First-principles data

crystal, symmetry, functional, remark, result
Zr(10-10) [P6_3/mmc]/Ir2Si(001) [Pnma], -, r2SCAN+rVV10, -, work of separation 5.71 J/m²; shortest distance across 2.54 Å; contact potential -1.22 eV
Y3Mn2Sb3O14, R-3m, r2SCAN+U, has imaginary modes; without LO-TO splitting, highest zone-center phonon 804 cm-1
K3InNp2S6, C2/m, r2SCAN+rVV10 shifted to the HSE06 gap, -, refractive index at long wavelengths 2.64; electronic permittivity 6.95; refractive index at 589 nm 1.53; birefringence at long wavelengths 0.713; birefringence at 589 nm 1.207; onset of direct absorption at 1 per μm 1.29 eV
C16H8F4N2S2, "P2_1/c, no. 14", r2SCAN+rVV10, -, electron density of states mass 6.5 m_e; effective density of conduction states at 300 K 4.2e+20 per cm³; distance to the next conduction band 0.00 eV; hole mass 5.3 m_e; hole density of states mass 4.3 m_e; effective density of valence states at 300 K 2.3e+20 per cm³